{"compound": "TaVW4Al2", "space_group": "P-4m2, no. 115", "method": "r²SCAN", "net magnetic moment [μB/formula unit]": 0.00}
{"compound": "MoClF2", "space_group": "I41/amd", "method": "r2SCAN+U", "net magnetic moment [μB/formula unit]": 0.00}
{"compound": "Co3S4", "space_group": "Fd-3m", "method": "r2SCAN+rVV10", "net magnetic moment [μB/formula unit]": 0.00}
{"compound": "Mg4NiO4(OH)2", "space_group": "P-3m1, no. 164", "method": "r2SCAN+U+rVV10", "remark": "the magnetic order is undecided", "net magnetic moment [μB/formula unit]": 2.00}
{"compound": "VPtSi", "space_group": "F-43m, no. 216", "method": "PBEsol", "remark": "another spin order may be lower", "net magnetic moment [μB/formula unit]": 1.00}
{"compound": "W6Fe7", "space_group": "R-3m", "method": "PBEsol", "remark": "doubtful; other calculations of this phase find no net moment", "net magnetic moment [μB/formula unit]": 3.82}
{"compound": "SrMgCl4", "space_group": "P2/c, no. 13", "method": "r²SCAN", "net magnetic moment [μB/formula unit]": 0.00}
{"compound": "Fr2U3S8", "space_group": "C2/m, no. 12", "method": "r2SCAN+rVV10", "net magnetic moment [μB/formula unit]": 0.00}
{"compound": "Co2PdPtCu4", "space_group": "P4mm", "method": "r²SCAN", "remark": "another spin order may be lower", "net magnetic moment [μB/formula unit]": 4.09}
{"compound": "CaHfBr6", "space_group": "R-3, no. 148", "method": "r2SCAN+rVV10", "net magnetic moment [μB/formula unit]": 0.00}
{"compound": "CsCuS2", "space_group": "Cmcm, no. 63", "method": "r2SCANh", "net magnetic moment [μB/formula unit]": 0.00}
{"compound": "HfZrSnO6", "space_group": "P21/c", "method": "r2SCAN+rVV10", "net magnetic moment [μB/formula unit]": 0.00}
{"compound": "Sc2Nb3Si3", "space_group": "Amm2, no. 38", "method": "r²SCAN", "net magnetic moment [μB/formula unit]": 0.00}
{"compound": "Sc3Ti3FeBiSb", "space_group": "P-6", "method": "r²SCAN", "remark": "another spin order may be lower", "net magnetic moment [μB/formula unit]": 3.02}
{"compound": "VMnSe2", "space_group": "P-4m2, no. 115", "method": "HSE06+D3(BJ)", "net magnetic moment [μB/formula unit]": 0.00}
{"compound": "MnV2O7", "space_group": "R-3, no. 148", "method": "r2SCAN+U", "net magnetic moment [μB/formula unit]": 0.00}
{"compound": "FeNi8Si2", "space_group": "Immm", "method": "r²SCAN", "net magnetic moment [μB/formula unit]": 0.00}
{"compound": "Ta3C2", "space_group": "Immm, no. 71", "method": "r²SCAN", "net magnetic moment [μB/formula unit]": 0.00}
{"compound": "CsAuF4", "space_group": "I-4m2", "method": "r²SCAN", "net magnetic moment [μB/formula unit]": 0.00}
{"compound": "FeIn2Te3Se", "space_group": "P1, no. 1", "method": "r2SCAN+rVV10", "net magnetic moment [μB/formula unit]": 0.00}
{"compound": "Rb3PbNp2O9", "space_group": "P-3m1, no. 164", "method": "r2SCAN+U", "net magnetic moment [μB/formula unit]": 0.00}
{"compound": "KLi2As", "space_group": "Pmmn, no. 59", "method": "PBE", "net magnetic moment [μB/formula unit]": 0.00}
{"compound": "Li2CoF5", "space_group": "C2/c, no. 15", "method": "r²SCAN", "net magnetic moment [μB/formula unit]": 0.00}
{"compound": "cubic perovskite TlNiF3", "method": "r²SCAN", "net magnetic moment [μB/formula unit]": 0.00}